Calculated properties

Within r2SCAN, the (10-16) surface of 4H-SiC (space group P63mc) (remark: may be polar) is found to have a surface energy γ of 3.5 J/m2. In the lab, SiC (phase not stated) shows a mean surface energy of 2.8 J/m² (ceramic).
Within r2SCAN+rVV10 and r2SCAN, alpha-GeSe (space group Pnma) is found to have a mean energy of the longitudinal polar phonons of 26 meV.